hexagonal CuPbY (P63mc, #186)
functional: r2SCAN
unscreened Drude plasma energy: 1.94 eV
minimum Drude plasma frequency over polarization directions: 1.31 eV
lowest-energy plasmon: 13.21 eV
solar absorptivity of the opaque material: 48 %
visible light transmission (VLT) through a 10 nm film: 17 %
width of the photon-energy range with hyperbolic dispersion: 0.00 eV

rhombohedral AuCoTe2 (R-3m, #166)
functional: r2SCAN
unscreened Drude plasma energy: 1.93 eV
lowest-energy plasmon: 16.55 eV
solar absorptivity of the opaque material: 60 %
visible light transmission (VLT) through a 10 nm film: 33 %
width of the photon-energy range with hyperbolic dispersion: 0.00 eV
average imaginary part of the interband relative permittivity (800–2500 nm): 5.7

Sr2NiCu3 (Fmmm)
functional: r2SCAN
unscreened Drude plasma energy: 4.08 eV
minimum Drude plasma frequency over polarization directions: 3.67 eV
lowest-energy plasmon: 7.12 eV
−ε′/ε″ (633 nm): 0.17
solar absorptivity of the opaque material: 44 %
visible light transmission (VLT) through a 10 nm film: 32 %

tetragonal PdRh4Sb3Sr2 (P-4m2, #115)
functional: r2SCAN
unscreened Drude plasma energy: 2.95 eV
minimum Drude plasma frequency over polarization directions: 2.43 eV
lowest-energy plasmon: 13.50 eV
−ε′/ε″ (633 nm): 0.09
solar absorptivity of the opaque material: 44 %
visible light transmission (VLT) through a 10 nm film: 32 %